LaPtSn₂ in P2₁/m by r2SCAN meta-GGA (remark: metallic, and in good metals electrons carry most of the heat) → Pugh ratio (K/G) 2.53, longitudinal sound velocity v_L 3.77 km/s, shear wave velocity 1.92 km/s, average elastic wave velocity v_m 2.15 km/s, Θ_D 218 K, minimum lattice thermal conductivity 0.49 W/mK
Sn₃PSe₂ in I4/mmm by r2SCAN+rVV10 (remark: metallic, and in good metals electrons carry most of the heat) → Pugh ratio (K/G) 2.23, longitudinal sound velocity v_L 3.89 km/s, shear wave velocity 2.06 km/s, average elastic wave velocity v_m 2.30 km/s, Θ_D 235 K, minimum lattice thermal conductivity 0.52 W/mK
MnNi₅Ga₂ in I4/mmm by r2SCAN meta-GGA (remark: metallic, and in good metals electrons carry most of the heat) → Pugh ratio (K/G) 2.35, longitudinal sound velocity v_L 5.64 km/s, shear wave velocity 2.94 km/s, average elastic wave velocity v_m 3.29 km/s, Θ_D 433 K, minimum lattice thermal conductivity 1.3 W/mK
TiSn2V2S6 in C2/m by r2SCAN meta-GGA (remark: metallic, and in good metals electrons carry most of the heat) → Pugh ratio (K/G) 1.86, longitudinal sound velocity v_L 4.81 km/s, shear wave velocity 2.69 km/s, average elastic wave velocity v_m 2.99 km/s, Θ_D 323 K, minimum lattice thermal conductivity 0.74 W/mK
Ca₂HfO₄ in Pbca by r2SCAN meta-GGA → Pugh ratio (K/G) 2.03, longitudinal sound velocity v_L 6.38 km/s, shear wave velocity 3.48 km/s, average elastic wave velocity v_m 3.88 km/s, Θ_D 482 K, minimum lattice thermal conductivity 1.3 W/mK
La₃Ag₄Si₂ in C2/m by r2SCAN meta-GGA (remark: metallic, and in good metals electrons carry most of the heat) → Pugh ratio (K/G) 2.23, longitudinal sound velocity v_L 4.12 km/s, shear wave velocity 2.18 km/s, average elastic wave velocity v_m 2.44 km/s, Θ_D 251 K, minimum lattice thermal conductivity 0.57 W/mK
C₆H₈N₁₀O₁₀ in P-1 by r2SCAN+rVV10 → Pugh ratio (K/G) 1.96, longitudinal sound velocity v_L 4.51 km/s, shear wave velocity 2.48 km/s, average elastic wave velocity v_m 2.77 km/s, Θ_D 387 K, minimum lattice thermal conductivity 1.2 W/mK
K₂NaInF₆ in Fm-3m by r2SCAN meta-GGA → Pugh ratio (K/G) 1.81, longitudinal sound velocity v_L 4.79 km/s, shear wave velocity 2.70 km/s, average elastic wave velocity v_m 3.00 km/s, Θ_D 358 K, minimum lattice thermal conductivity 0.91 W/mK
Co₄Ni₅ in I4/mmm by r2SCAN meta-GGA (remark: metallic, and in good metals electrons carry most of the heat) → Pugh ratio (K/G) 2.41, longitudinal sound velocity v_L 6.09 km/s, shear wave velocity 3.15 km/s, average elastic wave velocity v_m 3.52 km/s, Θ_D 478 K, minimum lattice thermal conductivity 1.4 W/mK
Sr₃SeS₂ in Immm by r2SCAN+rVV10 → Pugh ratio (K/G) 1.51, longitudinal sound velocity v_L 4.94 km/s, shear wave velocity 2.93 km/s, average elastic wave velocity v_m 3.25 km/s, Θ_D 317 K, minimum lattice thermal conductivity 0.65 W/mK
Nb₂V₃Ni in P6₃/mmc by r2SCAN meta-GGA (remark: metallic, and in good metals electrons carry most of the heat) → Pugh ratio (K/G) 2.63, longitudinal sound velocity v_L 6.34 km/s, shear wave velocity 3.18 km/s, average elastic wave velocity v_m 3.57 km/s, Θ_D 436 K, minimum lattice thermal conductivity 1.2 W/mK
Ca2MgSi2O7 in P-421m by r2SCAN meta-GGA → Pugh ratio (K/G) 2.40, longitudinal sound velocity v_L 7.13 km/s, shear wave velocity 3.69 km/s, average elastic wave velocity v_m 4.13 km/s, Θ_D 527 K, minimum lattice thermal conductivity 1.5 W/mK
NaSn₂(PO₄)₃ in R-3c by r2SCAN meta-GGA → Pugh ratio (K/G) 1.98, longitudinal sound velocity v_L 7.21 km/s, shear wave velocity 3.96 km/s, average elastic wave velocity v_m 4.42 km/s, Θ_D 554 K, minimum lattice thermal conductivity 1.5 W/mK
Cu₃ZnF₈ in P1 by r2SCAN meta-GGA → Pugh ratio (K/G) 2.59, longitudinal sound velocity v_L 3.83 km/s, shear wave velocity 1.93 km/s, average elastic wave velocity v_m 2.17 km/s, Θ_D 280 K, minimum lattice thermal conductivity 0.80 W/mK
Sc₅PdCu₄ in P4/mmm by r2SCAN meta-GGA (remark: metallic, and in good metals electrons carry most of the heat) → Pugh ratio (K/G) 2.31, longitudinal sound velocity v_L 5.29 km/s, shear wave velocity 2.77 km/s, average elastic wave velocity v_m 3.10 km/s, Θ_D 358 K, minimum lattice thermal conductivity 0.91 W/mK
Mn₂Co in Imma by r2SCAN meta-GGA (remark: metallic, and in good metals electrons carry most of the heat) → Pugh ratio (K/G) 1.45, longitudinal sound velocity v_L 5.65 km/s, shear wave velocity 3.39 km/s, average elastic wave velocity v_m 3.75 km/s, Θ_D 480 K, minimum lattice thermal conductivity 1.3 W/mK